Simulation summary

alpha-cesium lead iodide [Pm-3m, #221] by HSE06 hybrid DFT -> calculated band gap 1.76 eV
LiY8Cu3P4O8 [P63mc, #186] by HSE06 hybrid DFT -> calculated band gap 1.22 eV
CsCuS [P63/mmc, #194] by r²SCANh -> calculated band gap 1.22 eV
BiTaS4 [C2/m, #12] by r²SCAN+rVV10 -> calculated band gap 0.00 eV
Pb2CdSnTe4 [R3m, #160] by HISS -> calculated band gap 0.70 eV
Cu2SiSe3 [Cmc21] by HSE06 hybrid DFT -> calculated band gap 1.75 eV
Zn4Al [Cmmm, #65] by HSE06 hybrid DFT -> calculated band gap 0.00 eV
SrCaF4 [Cmcm] by DFT (PBEsol) -> calculated band gap 5.53 eV
Ga3AsTe3 [R3m, #160] by HSE06 hybrid DFT -> calculated band gap 1.45 eV
Hf6RhGa2 [P-62m, #189] by PBEsol+DMFT -> calculated band gap 0.00 eV
Sr3Sc2O6 [I4/mmm] by DD-RSH-CAM -> calculated band gap 5.39 eV
lithium oxide [Fm-3m, #225] by GW (G₀W₀@PBE) -> calculated band gap 7.07 eV; vs experimental value: band gap = 8.0 eV (single crystal)
Nb2NiRh3 [Cmmm] by r2SCAN meta-GGA -> calculated band gap 0.00 eV
lithium titanyl arsenate [C2/c, #15] by HSE06+D3 -> calculated band gap 4.44 eV
CsLi2F3 [I4/mmm, #139] by GW (G₀W₀@HSE06) -> calculated band gap 11.58 eV
Mn2Fe7 [P-3m1, #164] by r2SCAN meta-GGA -> calculated band gap 0.00 eV
Ba2AuP [R-3m, #166], (11-20) facet, thickness t = 18.5 Å by WC -> calculated band gap 0.51 eV
Cs2PbZn2S4 [C2/m] by r2SCAN meta-GGA -> calculated band gap 1.91 eV
MnAlN2 [I-42d, #122] by r²SCANh -> calculated band gap 0.50 eV
BaPtTeO6 [P312, #149] by HSE06 hybrid DFT -> calculated band gap 3.96 eV
Cu2CdGeSe3Te [Cm, #8] by DFT-LDA -> calculated band gap 0.00 eV
LaCuF6 [R-3m, #166] by r²SCAN0 -> calculated band gap 4.51 eV
Cs3La(N3)6 [P-1, #2] by HSE06 hybrid DFT -> calculated band gap 5.04 eV
CaTi2O5 [P-1], on the lattice of CaGe2O5 by r²SCAN0 -> calculated band gap 5.71 eV